{"formula": "Fr₂MnFe(CN)₆", "sg": "Fm3̄m", "xc": "DFT (r2SCAN)", "ΔE_hull [meV per atom]": 0.0, "crystallographic density Dx [g cm⁻³]": 4.08, "formation energy per atom including spin-orbit coupling [eV/atom]": -0.264}
{"formula": "PaPuN2Se", "sg": "I4mm", "xc": "DFT (r2SCAN)", "ΔE_hull [meV per atom]": 0.0, "cohesive energy [eV/atom]": 6.27, "crystallographic density Dx [g cm⁻³]": 10.44, "formation energy per atom including spin-orbit coupling [eV/atom]": -1.938}
{"formula": "Hg3Te3SO12", "sg": "P-1", "xc": "r²SCAN+rVV10", "ΔE_hull [meV per atom]": 13, "cohesive energy [eV/atom]": 3.50, "crystallographic density Dx [g cm⁻³]": 6.83, "formation energy per atom including spin-orbit coupling [eV/atom]": -1.008}
{"formula": "Ba₂CoPaO₆", "sg": "Fm3̄m", "xc": "r²SCAN+U", "ΔE_hull [meV per atom]": 0.0, "crystallographic density Dx [g cm⁻³]": 7.83, "formation energy per atom including spin-orbit coupling [eV/atom]": -3.029}
{"formula": "CsYGe2Cl8", "sg": "P-1", "xc": "r²SCAN+rVV10", "ΔE_hull [meV per atom]": 65, "cohesive energy [eV/atom]": 3.73, "crystallographic density Dx [g cm⁻³]": 2.94}
{"formula": "NaLa2PaS6", "sg": "R3", "xc": "r²SCAN+rVV10", "ΔE_hull [meV per atom]": 79, "cohesive energy [eV/atom]": 5.57, "crystallographic density Dx [g cm⁻³]": 4.44, "formation energy per atom including spin-orbit coupling [eV/atom]": -2.085}
{"formula": "AgCuSe", "sg": "Cmcm", "lab value": "AgCuSe (eucairite): density 7.5 g/cm³", "xc": "DFT (r2SCAN)", "ΔE_hull [meV per atom]": 42, "cohesive energy [eV/atom]": 3.21, "crystallographic density Dx [g cm⁻³]": 6.92}
{"formula": "Cs₂MgBr₄", "sg": "I4/mmm", "xc": "r²SCAN+rVV10", "ΔE_hull [meV per atom]": 14, "cohesive energy [eV/atom]": 3.27, "crystallographic density Dx [g cm⁻³]": 4.03}
{"formula": "C₈H₁₀Br₂MnN₄O₂", "sg": "C2/c", "xc": "r²SCAN+rVV10", "ΔE_hull [meV per atom]": 198, "cohesive energy [eV/atom]": 4.66, "crystallographic density Dx [g cm⁻³]": 2.26}
{"formula": "Rb₂Cu₂NiCl₆", "sg": "P1̄", "xc": "r²SCAN+U+rVV10", "ΔE_hull [meV per atom]": 37, "crystallographic density Dx [g cm⁻³]": 3.57}
{"formula": "NiCr2O6", "sg": "P-1", "xc": "r²SCAN+U", "ΔE_hull [meV per atom]": 108, "crystallographic density Dx [g cm⁻³]": 4.10}
{"formula": "RbCd2ScBr8", "sg": "C2/m", "xc": "r²SCAN+rVV10", "ΔE_hull [meV per atom]": 83, "cohesive energy [eV/atom]": 3.07, "crystallographic density Dx [g cm⁻³]": 4.18}
{"formula": "CsK2TaO4", "sg": "I-42m", "xc": "DFT (r2SCAN)", "ΔE_hull [meV per atom]": 6, "cohesive energy [eV/atom]": 5.16, "crystallographic density Dx [g cm⁻³]": 4.39, "formation energy per atom including spin-orbit coupling [eV/atom]": -2.443}
{"formula": "EuAgP₄O₁₂", "sg": "P2₁/c", "xc": "DFT (r2SCAN)", "ΔE_hull [meV per atom]": 0.0, "cohesive energy [eV/atom]": 5.28, "crystallographic density Dx [g cm⁻³]": 4.07}
{"formula": "LiVCoAl", "sg": "F4̄3m", "xc": "DFT (r2SCAN)", "ΔE_hull [meV per atom]": 84, "cohesive energy [eV/atom]": 3.87, "crystallographic density Dx [g cm⁻³]": 5.09}
{"formula": "CaBi2O(BO3)2", "sg": "Pnma", "xc": "r²SCAN+rVV10", "ΔE_hull [meV per atom]": 0.0, "cohesive energy [eV/atom]": 5.63, "crystallographic density Dx [g cm⁻³]": 6.55, "formation energy per atom including spin-orbit coupling [eV/atom]": -2.240}
{"formula": "Bi₆MnSe₁₀", "sg": "R3̄m", "xc": "r²SCAN+rVV10", "ΔE_hull [meV per atom]": 8, "cohesive energy [eV/atom]": 3.18, "crystallographic density Dx [g cm⁻³]": 7.34}
{"formula": "AsPS₃", "sg": "Ima2", "xc": "r²SCAN+rVV10", "ΔE_hull [meV per atom]": 155, "cohesive energy [eV/atom]": 3.23, "crystallographic density Dx [g cm⁻³]": 1.98}
{"formula": "Zn₂P₂O₇", "sg": "P1̄", "lab value": "Zn2P2O7 (α, C2/c): density 4.13 g/cm³ (single crystal, X-ray density, X-ray diffraction)", "xc": "DFT (r2SCAN)", "ΔE_hull [meV per atom]": 8, "cohesive energy [eV/atom]": 4.87, "crystallographic density Dx [g cm⁻³]": 4.16}
{"formula": "Rb₂TlNpF₈", "sg": "I4̄m2", "xc": "DFT (r2SCAN)", "ΔE_hull [meV per atom]": 33, "cohesive energy [eV/atom]": 4.44, "crystallographic density Dx [g cm⁻³]": 5.56, "formation energy per atom including spin-orbit coupling [eV/atom]": -3.192}
{"formula": "SrZrO₃", "sg": "R3̄", "lab value": "SrZrO3 (Pnma): density 5.45 g/cm³", "xc": "DFT (r2SCAN)", "ΔE_hull [meV per atom]": 69, "cohesive energy [eV/atom]": 6.72, "crystallographic density Dx [g cm⁻³]": 5.03}
{"formula": "Ba2CeTiO6", "sg": "C2/m", "xc": "DFT (r2SCAN)", "ΔE_hull [meV per atom]": 12, "cohesive energy [eV/atom]": 6.38, "crystallographic density Dx [g cm⁻³]": 6.23}
{"formula": "FrAgF6", "sg": "R-3m", "xc": "DFT (r2SCAN)", "ΔE_hull [meV per atom]": 0.0, "crystallographic density Dx [g cm⁻³]": 4.87, "formation energy per atom including spin-orbit coupling [eV/atom]": -1.515}
{"formula": "KMgInP₂", "sg": "C2/m", "xc": "r²SCAN+rVV10", "ΔE_hull [meV per atom]": 37, "cohesive energy [eV/atom]": 3.09, "crystallographic density Dx [g cm⁻³]": 2.94}